First-principles data

- MnAuZn₆ (P4/mmm), spin-unpolarized: r²SCAN electronic density of states near the Fermi level (within about 0.4 eV) 0.634 states/eV per atom
- Sc6AsP2Sb3 (C2/m), -1.5% biaxial strain in the (010) plane: GGA-PBEsol electronic density of states near the Fermi level (within about 0.4 eV) 0.263 states/eV per atom, E(ε) − E(0) 4.651 meV per atom, mean in-plane stress σ∥ (positive = tensile) -2.427 GPa